Computed values

Within r2SCAN meta-GGA, a neutral Cr vacancy in Ba2Cr3As2O2 [I4/mmm] (site 2a at 0 0 0, Cr-rich) is found to have an unrelaxed formation energy E_f of 3.88 eV and a change in net magnetic moment of 5 μ_B. V_Gd (q = 0) in triclinic Gd3Y5O12 [P1, #1] (under Gd-rich growth conditions, 1a site at x = 0.03, y = 0.75, z = 0.22) was studied in r2SCAN meta-GGA, where its unrelaxed formation energy E_f equals 15.07 eV and its change in net magnetic moment equals 6 μ_B. Within r2SCAN meta-GGA, V_B (q = 0) in orthorhombic Nb7B4C4 [Immm, #71] (Wyckoff position 4i (0, 0, 0.47), B-rich limit) is found to have an unrelaxed formation energy E_f of 2.10 eV and a change in net magnetic moment of 0.0 μ_B. Within r2SCAN meta-GGA, V_Al (q = 0) in tetragonal FeCoAl2 [P4/mmm, #123] (in the aluminum-rich limit) (remark: ends as Fe on Al's site beside a vacancy of Fe) is found to have an unrelaxed formation energy E_f of 3.38 eV. A neutral Y vacancy in YCu2Si2 [I4/mmm] (Y-rich) was studied in r2SCAN meta-GGA, where its unrelaxed formation energy E_f equals 4.70 eV and its change in net magnetic moment equals 0.0 μ_B. Within r²SCAN+rVV10, V_Nb (q = 0) in triclinic Nb2Se9 [P-1, #2] (Wyckoff position 2i (0.08, 0.14, 0.1), Nb-rich limit) is found to have an unrelaxed formation energy E_f of 5.54 eV and a change in net magnetic moment of 1 μ_B. Within r2SCAN meta-GGA, a neutral C vacancy in NdRh2B2C [I4/mmm] (C-rich) is found to have an unrelaxed formation energy E_f of 0.60 eV and a change in total magnetic moment excluding 4f moments of 0.0 μ_B. V_Cr (q = 0) in hexagonal CrN [P-6m2, #187] (in the chromium-rich limit) was studied in r2SCAN meta-GGA, where its unrelaxed formation energy E_f equals 2.35 eV and its change in net magnetic moment equals 3.4 μ_B. Within r2SCAN meta-GGA, V_O (q = 0) in orthorhombic In2Mo3O12 (under oxygen-rich conditions, 8d position at fractional coordinates 0.24, 0.33, 0.49) is found to have an unrelaxed formation energy E_f of 5.24 eV and a change in net magnetic moment of 0.0 μ_B. V_P (q = 0) in tetragonal BeP2 [P4_12_12, #92] (Wyck. 8b, frac. coords. 0.01 0.98 0.63, P-rich environment) was studied in r2SCAN meta-GGA, where its unrelaxed formation energy E_f equals 3.59 eV and its change in net magnetic moment equals 1 μ_B. V_Ir (q = 0) in tetragonal RuIrO4 [I4_1md, #109] (in the iridium-rich limit) was studied in r2SCAN meta-GGA, where its unrelaxed formation energy E_f equals 5.62 eV and its change in net magnetic moment equals 0.1 μ_B. Within r2SCAN meta-GGA, V_Si (q = 0) in tetragonal Ba5Si2As [I4/mcm, #140] (in the silicon-rich limit) (remark: Another defect let the crystal relax to a form that is 6 meV per atom lower, so the crystal is unstable at 0 K, and these numbers are for the undistorted form) is found to have an unrelaxed formation energy E_f of 2.27 eV and a change in net magnetic moment of 1.4 μ_B. A neutral Bi vacancy in BiTi8O7 [Cmmm] (Bi-rich) was studied in r2SCAN meta-GGA, where its unrelaxed formation energy E_f equals 1.32 eV. Within r2SCAN meta-GGA, V_Ca (q = 0) in hR3-CaSi2 (in the calcium-rich limit) is found to have an unrelaxed formation energy E_f of 2.65 eV. V_Se (q = 0) in beta-GeSe2 [P2_1/c, #14] (Wyckoff position 4e at (0.33, 0.61, 0.39), Se-rich limit) was studied in r²SCAN+rVV10, where its unrelaxed formation energy E_f equals 2.13 eV and its change in net magnetic moment equals 0.0 μ_B. Within r2SCAN meta-GGA, V_N (q = 0) in tetragonal Mg2SnSiN4 [I-42m, #121] (in the nitrogen-rich limit) is found to have an unrelaxed formation energy E_f of 3.67 eV and a change in net magnetic moment of 1 μ_B.